Calculated properties

Task: estimate the DFT-r2SCAN result for NbScC$_2$ [P6$_3$/mmc, #194].
Answer: volume of the unit cell (Z = 2) 94.47 Å³

Task: estimate the DFT-HSE06 result for InLiO$_2$ [R$\bar{3}$m, #166].
Answer: volume of the conventional unit cell (hexagonal axes) 130.7 Å³, number of formula units Z 3 and volume per atom 10.89 Å³

Task: estimate the DFT (LDA) result for wurtzite CdTe [P63mc].
Answer: cell volume V 134.3 Å³ and number of atoms in the cell 4

Q: What does DFT-r2SCAN give for CrB [Cmcm]?
A: The volume of the unit cell is 65.67 Å³ and the number of atoms in the cell is 8.

Task: estimate the DFT-PBEsol result for LaZn2 [Imma].
Answer: volume of the unit cell 253.7 Å³, number of formula units Z 4 and volume per atom 21.14 Å³

Q: What does r2SCAN0 give for Pb$_6$Se$_5$S [P$\bar{6}$2m, #189]?
A: The volume of the conventional unit cell (Z = 1) is 345.6 Å³ and the volume per atom is 28.80 Å³.

Q: What does r2SCAN+rVV10 give for SnSb$_2$Te$_4$ [R3m, #160]?
A: The unit cell volume (hexagonal axes, Z = 3) is 686.1 Å³ and the volume per atom is 32.67 Å³.

Task: estimate the PBEsol, at 300 K with vibrations, on the crystal relaxed again in that result for alpha-Li$_2$O.
Answer: unit-cell volume 99.48 Å³, number of formula units Z 4 and volume per atom 8.290 Å³